Simulation summary

Ba6SSe3Te2 (C2/m, #12) (temp. 600 K) was studied in r2SCAN+rVV10, where its κL equals 1.5 W/mK, its isotopically pure κph equals 1.5 W/mK, its lattice thermal conductivity including grain-boundary scattering (100 nm grains) equals 1.2 W/mK, its lattice component of thermal diffusivity equals 1.4 mm²/s, its volumetric heat capacity at constant volume equals 1.09 MJ/(m³ K) and its anharmonic phonon linewidth as a percentage of phonon frequency (weighted by heat capacity) equals 4.9.

Within r2SCAN, Mg3InGaO6 (R3m) (at 600 K) is found to have a κ_lat (a axis) of 12 W/mK, a κL along b of 12 W/mK and a κph ∥ c of 4.9 W/mK.

Fr2VCl6 (I4/mmm) (at 300 K) was studied in r2SCAN+U+rVV10, where its κL equals 0.96 W/mK, its isotopically pure κph equals 0.97 W/mK, its lattice thermal conductivity including grain-boundary scattering (100 nm grains) equals 0.75 W/mK, its lattice component of thermal diffusivity equals 0.74 mm²/s, its volumetric heat capacity at constant volume equals 1.30 MJ/(m³ K) and its anharmonic phonon linewidth as a percentage of phonon frequency (weighted by heat capacity) equals 6.5.

Ag2CdSSiTe3 (Cm, #8) (temp. 300 K) was studied in r2SCAN+rVV10, where its κL equals 0.56 W/mK, its isotopically pure κph equals 0.57 W/mK, its lattice thermal conductivity including grain-boundary scattering (100 nm grains) equals 0.44 W/mK, its lattice component of thermal diffusivity equals 0.41 mm²/s, its volumetric heat capacity at constant volume equals 1.38 MJ/(m³ K) and its anharmonic phonon linewidth as a percentage of phonon frequency (weighted by heat capacity) equals 6.1.

Al10Ba3O20Ti (C2/m, #12) (temp. 300 K) was studied in r2SCAN, where its κL equals 4.3 W/mK, its isotopically pure κph equals 4.3 W/mK, its lattice thermal conductivity including grain-boundary scattering (100 nm grains) equals 2.9 W/mK, its lattice component of thermal diffusivity equals 1.9 mm²/s, its volumetric heat capacity at constant volume equals 2.31 MJ/(m³ K) and its anharmonic phonon linewidth as a percentage of phonon frequency (weighted by heat capacity) equals 1.7.

Within r2SCAN, KReO4 (I41/a) (at 300 K) is found to have a κ_lat (a axis) of 0.91 W/mK and a κL along b of 0.91 W/mK.

Within r2SCAN+rVV10, InSiTe3 (P-31m, #162) (temp. 600 K) is found to have a κL of 0.99 W/mK, an isotopically pure κph of 0.99 W/mK, a lattice thermal conductivity including grain-boundary scattering (100 nm grains) of 0.77 W/mK, a lattice component of thermal diffusivity of 0.76 mm²/s, a volumetric heat capacity at constant volume of 1.30 MJ/(m³ K) and an anharmonic phonon linewidth as a percentage of phonon frequency (weighted by heat capacity) of 5.1.

Within r2SCAN+rVV10, AlAs3In2 (I-4m2, #119) (temp. 300 K) is found to have a κ_lat (a axis) of 20 W/mK, a κL along b of 20 W/mK and a κph ∥ c of 13 W/mK.

Within r2SCAN+rVV10, KLiTe (P4/nmm) (at 300 K) is found to have a κ_lat (a axis) of 3.4 W/mK, a κL along b of 3.4 W/mK and a κph ∥ c of 1.7 W/mK.

orthorhombic CrHoO3 (temp. 300 K) was studied in r2SCAN+U, where its κ_lat (a axis) equals 9.9 W/mK, its κL along b equals 8.8 W/mK and its κph ∥ c equals 9.1 W/mK.

AuF5Zn (P-1, #2) (temp. 300 K) was studied in r2SCAN, where its κ_lat (a axis) equals 2.9 W/mK, its κL along b equals 2.6 W/mK and its κph ∥ c equals 2.8 W/mK.

Within r2SCAN+rVV10, Cl4OW (I4, #79) (temp. 300 K) is found to have a κL of 2.0 W/mK, an isotopically pure κph of 2.0 W/mK, a lattice thermal conductivity including grain-boundary scattering (100 nm grains) of 1.7 W/mK, a lattice component of thermal diffusivity of 1.3 mm²/s, a volumetric heat capacity at constant volume of 1.56 MJ/(m³ K) and an anharmonic phonon linewidth as a percentage of phonon frequency (weighted by heat capacity) of 3.6.